DFT results

| crystal | space group | method | result |
|---|---|---|---|
| tetragonal SrMg$_{2}$Cu$_{4}$ | I4/mcm, #140 | r2SCAN | V$_{zz}$(Sr) 7.93 ×10²¹ V/m²; (V$_{xx}$ − V$_{yy}$)/V$_{zz}$ at the Sr site 0.00; Sr NQCC (absolute value) 58.5 MHz; frequency of the uppermost Sr NQR line 9.75 MHz; V$_{zz}$(Mg) 1.41 ×10²¹ V/m²; (V$_{xx}$ − V$_{yy}$)/V$_{zz}$ at the Mg site 0.59 |
| HfNbSn | P4/nmm | r2SCAN | V$_{zz}$(Hf) -13.8 ×10²¹ V/m²; (V$_{xx}$ − V$_{yy}$)/V$_{zz}$ at the Hf site 0.00; Hf NQCC (absolute value) 1125 MHz; frequency of the uppermost Hf NQR line 241 MHz; V$_{zz}$(Nb) 2.13 ×10²¹ V/m²; (V$_{xx}$ − V$_{yy}$)/V$_{zz}$ at the Nb site 0.00 |
| hexagonal Zr$_{3}$RhPdAuZn$_{3}$ | P$\bar{6}$, #174 | r2SCAN | V$_{zz}$(Pd) 13.4 ×10²¹ V/m²; (V$_{xx}$ − V$_{yy}$)/V$_{zz}$ at the Pd site 0.00; Pd NQCC (absolute value) 214 MHz; frequency of the uppermost Pd NQR line 64.1 MHz; (V$_{xx}$ − V$_{yy}$)/V$_{zz}$ at the Zn site 1 |
| orthorhombic ScTiB$_{3}$ | Cmcm, #63 | r2SCAN | V$_{zz}$(Sc) 1.24 ×10²¹ V/m²; (V$_{xx}$ − V$_{yy}$)/V$_{zz}$ at the Sc site 0.14; Sc NQCC (absolute value) 6.58 MHz; frequency of the uppermost Sc NQR line 1.41 MHz; V$_{zz}$(Ti) 2.23 ×10²¹ V/m²; (V$_{xx}$ − V$_{yy}$)/V$_{zz}$ at the Ti site 0.04 |
| monoclinic CuCdGe$_{2}$O$_{6}$ | C2/c, #15 | r2SCAN+U | V$_{zz}$(Ge) -6.09 ×10²¹ V/m²; (V$_{xx}$ − V$_{yy}$)/V$_{zz}$ at the Ge site 0.03; Ge NQCC (absolute value) 28.9 MHz; frequency of the uppermost Ge NQR line 4.81 MHz |
| Ca3In2 | C2/c | r2SCAN | V$_{zz}$(In) 6.95 ×10²¹ V/m²; (V$_{xx}$ − V$_{yy}$)/V$_{zz}$ at the In site 0.44; In NQCC (absolute value) 130 MHz; frequency of the uppermost In NQR line 21.3 MHz |
| triclinic FeAl$_{2}$Se$_{3}$S | P1, #1 | r2SCAN | V$_{zz}$(Fe) 13.5 ×10²¹ V/m²; (V$_{xx}$ − V$_{yy}$)/V$_{zz}$ at the Fe site 0.95; V$_{zz}$(S) -6.96 ×10²¹ V/m²; (V$_{xx}$ − V$_{yy}$)/V$_{zz}$ at the S site 0.50; S NQCC (absolute value) 11.7 MHz; frequency of the uppermost S NQR line 6.08 MHz |
| tetragonal Fe$_{4}$Ni$_{5}$Pt$_{4}$ | I4/m, #87 | r2SCAN | V$_{zz}$(Fe) -2.92 ×10²¹ V/m²; (V$_{xx}$ − V$_{yy}$)/V$_{zz}$ at the Fe site 0.52 |
| trigonal LaUTiO$_{6}$ | P$\bar{3}$1c, #163 | r2SCAN+U | V$_{zz}$(La) -1.88 ×10²¹ V/m²; (V$_{xx}$ − V$_{yy}$)/V$_{zz}$ at the La site 0.00; La NQCC (absolute value) 9.38 MHz; frequency of the uppermost La NQR line 2.01 MHz; V$_{zz}$(Ti) 1.05 ×10²¹ V/m²; (V$_{xx}$ − V$_{yy}$)/V$_{zz}$ at the Ti site 0.00 |
| Cu3Au7Al2 | P-1 | r2SCAN | V$_{zz}$(Al) -1.93 ×10²¹ V/m²; (V$_{xx}$ − V$_{yy}$)/V$_{zz}$ at the Al site 0.74; Al NQCC (absolute value) 6.85 MHz; frequency of the uppermost Al NQR line 1.89 MHz |
| monoclinic LiTl$_{2}$MnBr$_{6}$ | P2$_{1}$/c, #14 | r2SCAN+U+rVV10 | V$_{zz}$(Li) -0.139 ×10²¹ V/m²; (V$_{xx}$ − V$_{yy}$)/V$_{zz}$ at the Li site 0.09; Li NQCC (absolute value) 0.134 MHz; frequency of the uppermost Li NQR line 0.067 MHz; V$_{zz}$(Tl) 4.74 ×10²¹ V/m²; (V$_{xx}$ − V$_{yy}$)/V$_{zz}$ at the Tl site 0.11 |
| La3RuTl | P63/m | r2SCAN | V$_{zz}$(La) 6.42 ×10²¹ V/m²; (V$_{xx}$ − V$_{yy}$)/V$_{zz}$ at the La site 0.53; La NQCC (absolute value) 32.0 MHz; frequency of the uppermost La NQR line 6.65 MHz; V$_{zz}$(Ru) -17.0 ×10²¹ V/m²; (V$_{xx}$ − V$_{yy}$)/V$_{zz}$ at the Ru site 0.00 |
| orthorhombic Cu$_{7}$Zn$_{2}$Ga$_{2}$ | Imm2, #44 | r2SCAN | V$_{zz}$(Ga) -4.69 ×10²¹ V/m²; (V$_{xx}$ − V$_{yy}$)/V$_{zz}$ at the Ga site 0.85; Ga NQCC (absolute value) 19.4 MHz; frequency of the uppermost Ga NQR line 10.8 MHz |
| Y2NiGa12 | P4/nbm | r2SCAN | V$_{zz}$(Y) -0.79 ×10²¹ V/m²; (V$_{xx}$ − V$_{yy}$)/V$_{zz}$ at the Y site 0.03; V$_{zz}$(Ni) -0.76 ×10²¹ V/m²; (V$_{xx}$ − V$_{yy}$)/V$_{zz}$ at the Ni site 0.00; Ni NQCC (absolute value) 2.97 MHz; frequency of the uppermost Ni NQR line 1.48 MHz |
| orthorhombic CsKCu$_{2}$I$_{4}$ | I222, #23 | r2SCAN+rVV10 | V$_{zz}$(I) 30.0 ×10²¹ V/m²; (V$_{xx}$ − V$_{yy}$)/V$_{zz}$ at the I site 0.21; I NQCC (absolute value) 500 MHz; frequency of the uppermost I NQR line 149 MHz |
| orthorhombic LaNiZn$_{3}$ | Cmcm, #63 | r2SCAN | V$_{zz}$(La) -6.59 ×10²¹ V/m²; (V$_{xx}$ − V$_{yy}$)/V$_{zz}$ at the La site 0.45; La NQCC (absolute value) 32.8 MHz; frequency of the uppermost La NQR line 6.89 MHz; V$_{zz}$(Ni) 4.09 ×10²¹ V/m²; (V$_{xx}$ − V$_{yy}$)/V$_{zz}$ at the Ni site 0.23 |